First-principles data

At the PBE level, hexagonal NbB2 (remark: doubtful) shows a density of states within about 0.4 eV of the Fermi level of 0.322 states/eV per atom.

At the SCAN level, Nb4SiCN2 in I4/mmm shows a density of states within about 0.4 eV of the Fermi level of 0.503 states/eV per atom.

According to PBEsol, NbMo3 in Fm-3m has a density of states within about 0.4 eV of the Fermi level of 0.520 states/eV per atom, a shear modulus (Hill average) of 112.3 GPa, a Young's modulus (Hill average) of 294.1 GPa, a highest zone-centre vibration of the computed cell of 249.4 cm⁻¹, an energy of mixing from Mo and Nb in the Im-3m structure of -86.77 meV/atom and a Poisson's ratio (Hill average) of 0.309.

At the LAK level, Lu3TiN4 in Pm-3m (remark: doubtful) shows a density of states within about 0.4 eV of the Fermi level of 0.182 states/eV per atom.

According to PBE, CdMnO2 in P3m1 (remark: not the ground state) has a density of states within about 0.4 eV of the Fermi level of 0.171 states/eV per atom, a spin polarisation near the Fermi level of 55.90 % and a largest spin moment on one atom of 4.216 μB.

At the PBEsol level, C substituting for N in Ga2NAs in R3m (1 in 7) shows a density of states within about 0.4 eV of the Fermi level of 0.131 states/eV per atom.

According to PBEsol, ZrNbC2 in P4/mmm ((1+1) SL) has a density of states within about 0.4 eV of the Fermi level of 0.307 states/eV per atom, a Drude plasma energy (mean over directions) of 5.912 eV, a Drude plasma energy (in the basal plane) of 5.745 eV, a Drude plasma energy (along c) of 6.231 eV, a resistivity times mean free path, ρλ (mean over directions) of 10.17 10⁻¹⁶ Ω m² and a resistivity times mean free path, ρλ (in the basal plane) of 10.62 10⁻¹⁶ Ω m².

According to PW91, In in Im-3m has a density of states within about 0.4 eV of the Fermi level of 0.492 states/eV per atom.